Computed values

Zr2Rh3Zn2 (C2/m)
functional: r2SCAN
partial DOS of Zr 4d states at E_F per eV and Zr atom: 0.49
partial DOS of Rh 4d states at E_F per eV and Rh atom: 0.26
partial DOS of Zn 3d states at E_F per eV and Zn atom: 0.008

Ir2TeSeF2 (P3m1), 1 + 1 superlattice
functional: r²SCAN+D3(BJ)
theoretical electronic band gap: 1.04 eV

Cs2ZrF6 (P-3m1), native fluorine interstitial
functional: HSE06
ε(1+/0) − E_v: 1.00 eV
E_c − ε(1+/0): 8.21 eV
ε(0/1−) − E_v: 2.82 eV
E_c − ε(0/1−): 6.39 eV

Li6AuSn (R-3m)
functional: r2SCAN
ε_2 at 3 eV excluding the intraband (Drude) term: 4.2
ε_2 at 5 eV excluding the intraband (Drude) term: 4.3

RbYS2 (0001) (R-3m)/BaMg2Bi2 (0001) (P-3m1)
functional: r²SCAN+rVV10
work of separation: 0.17 J m-2
shortest interfacial contact distance: 3.62 Å
interfacial dipole: -0.87 eV

C20H30Se (C2)
functional: r²SCAN+rVV10
hole effective mass along a: 32 m0

CaNb2O6 (Pbcn), using the r²SCAN-relaxed structure
functional: r²SCAN+DMFT at 600 K, paramagnetic
theoretical electronic band gap: 5.40 eV

weberite-type Tb3NbO7
functional: r2SCAN
bulk modulus B_0: 151 GPa